* BiHfTaMoS6 (P63/m, no. 176): PBEsol conventional cell volume 404.8 Å³, number of atoms in the cell 20
* CaHgO2 (P63/mmc, no. 194): HSE06 conventional cell volume (Z = 2) 139.7 Å³
* SrInN (P4/nmm): r²SCAN+SOC conventional cell volume (6 atoms) 124.9 Å³
* BeZn4Se2Te3 (Cm, no. 8): PBEsol+U conventional cell volume 482.8 Å³, number of formula units Z 2